First-principles data

Task: estimate the PET-OMAD-S+D3(BJ) (machine-learned potential) result for Cd8SSe2Te5 in Pmm2.
Answer: cell volume (16 atoms) 483.9 Å³

Q: What does DFT-PBEsol give for AgZnPS3O in P1?
A: The cell volume (7 atoms) is 137.9 Å³.

Q: What does DFT-PBE give for Sr2TiSnO6 in Amm2?
A: The cell volume (20 atoms) is 264.1 Å³ and the volume per atom is 13.20 Å³.

Q: What does optB88-vdW give for ZnPtPd2 in P4/mmm?
A: The cell volume is 60.59 Å³ and the number of formula units Z is 1.

Task: estimate the DFT-r2SCAN result for Cs2Pb3 in C2/c.
Answer: cell volume 924.2 Å³, number of atoms in the cell 20 and volume per atom 46.21 Å³

Task: estimate the DFT-r2SCAN result for Ca2MgAg in P4/mmm.
Answer: cell volume (Z = 1) 112.2 Å³ and volume per atom 28.04 Å³

Q: What does r2SCAN+rVV10 give for PbHfGe4O12 in C2/m?
A: The cell volume (Z = 2) is 376.9 Å³.

Task: estimate the r2SCAN+U result for Cu3Mo2O8(OH)2 in P-1.
Answer: cell volume 207.4 Å³ and number of formula units Z 1

Task: estimate the r2SCAN+rVV10 result for NaZn13-type LaCu13.
Answer: cell volume (Z = 8) 1492 Å³

Task: estimate the rMS-RPBEl result for Rb2NaIrCl6 in I4/m.
Answer: cell volume (20 atoms) 582.1 Å³

Q: What does DFT-r2SCAN give for CaZnAsF in P4/nmm?
A: The cell volume (Z = 2) is 138.4 Å³.

Q: What does r2SCAN+rVV10 give for Li5Hg2Bi5 in P4/mmm?
A: The cell volume is 282.6 Å³ and the number of formula units Z is 1.

Q: What does WC give for Ga3Sb2As in P3m1?
A: The cell volume (6 atoms) is 162.5 Å³.

Q: What does WC give for CdZn2HgSe3Te in Cm?
A: The cell volume is 440.3 Å³ and the number of atoms in the cell is 16.

Task: estimate the DFT-r2SCAN result for MoBr2Cl in C2/c.
Answer: cell volume (16 atoms) 409.1 Å³

Task: estimate the PET-OMat-S (machine-learned potential) result for Pb2TeS in Pmmm.
Answer: cell volume 375.2 Å³, number of formula units Z 3 and volume per atom 31.27 Å³

Q: What does MACE-MPA-0 (machine-learned potential) give for Mn2FePtCu4 in Pmm2?
A: The cell volume is 104.9 Å³ and the number of atoms in the cell is 8.

Task: estimate the DFT-PBEsol result for CdZnNb2S7 in C2.
Answer: cell volume (22 atoms) 509.9 Å³

Task: estimate the r2SCAN+rVV10 result for CdBeSe2 in I-42d.
Answer: cell volume 350.4 Å³ and number of atoms in the cell 16

Q: What does DFT-r2SCAN give for ScNi4Sn in F-43m?
A: The cell volume (Z = 4) is 319.7 Å³.

Q: What does DFT (LDA) give for ordered HgSe0.25S0.75 in P-43m?
A: The cell volume (8 atoms) is 205.2 Å³.

Task: estimate the DFT-r2SCAN result for Mo3Co2N in P4132.
Answer: cell volume (Z = 4) 292.3 Å³ and volume per atom 12.18 Å³

Task: estimate the PET-MAD-S 1.6 (machine-learned potential) result for Na2KInF6 in Fm-3m.
Answer: cell volume 727.9 Å³ and number of atoms in the cell 40

Task: estimate the DFT-PBEsol result for Zr2PdLi3Al2 in P3m1.
Answer: cell volume 132.1 Å³ and number of formula units Z 1